Calculated properties

GGA-PBEsol gives RuSn4 (space group Ccce) a unit cell volume of 454.4 Å³ and a number of atoms in the cell of 20.
r2SCAN meta-GGA predicts that Pd₂Cu₂As (space group C2/c, No. 15) has a unit cell volume of 277.4 Å³ and a number of formula units Z of 4.
r2SCAN+rVV10 predicts that Li2ZnSe2 (space group Pmm2) has a unit cell volume of 584.7 Å³ and a number of formula units Z of 6.
r2SCAN+rVV10 gives Cr₂IrSe₅ (space group C2/m, No. 12) a unit cell volume (Z = 4) of 631.4 Å³ and a volume per atom of 19.73 Å³.
PET-OMat-S (machine-learned potential) gives Ti₄PAsBi₂ (space group P2/m, No. 10) a unit cell volume (8 atoms) of 158.7 Å³.
MS1 predicts that Zn3BeN2O (space group P4/mmm) (remark: doubtful: the cell isn't fully relaxed) has a unit cell volume of 71.82 Å³ and a number of formula units Z of 1.
MS-PBEl predicts that Au₂CuPSe₄ (space group I-4, No. 82) has a unit cell volume (16 atoms) of 367.4 Å³ and a volume per atom of 22.96 Å³.
r2SCAN meta-GGA predicts that Ni2AgGe (space group Fm-3m) has a unit cell volume of 206.6 Å³, a number of atoms in the cell of 16 and a volume per atom of 12.91 Å³.
GGA-PBE predicts that HfZr₂TiN₄ (space group P4mm, No. 99) has a unit cell volume of 91.86 Å³ and a number of formula units Z of 1.
MACE-MPA-0 (machine-learned potential) gives FeNiB₂ (space group Pmc2₁, No. 26) a unit cell volume (Z = 2) of 62.92 Å³.
GGA-PBEsol predicts that In₄AlSb₅ (space group R3m, No. 160) has a unit cell volume (hexagonal axes) of 1004 Å³ and a number of atoms in the cell of 30.
r2SCAN+D3(BJ) predicts that W₂MoS₅Se (space group Cm, No. 8) has a unit cell volume (Z = 2) of 330.7 Å³ and a volume per atom of 18.37 Å³.